Compound	Space group	Method	Result
NdCu2Ga6	No. 123	r2SCAN	cell volume (9 atoms) 155.8 Å³
tetragonal Cs$_{2}$SnPbBr$_{6}$	#83	r2SCAN	cell volume 399.9 Å³; number of atoms in the cell 10; volume per atom 39.99 Å³